DFT results

olivine-type Mg2SiSe4 by DFT (r2SCAN) => unit cell volume 656.6 Å³, number of atoms in the cell 28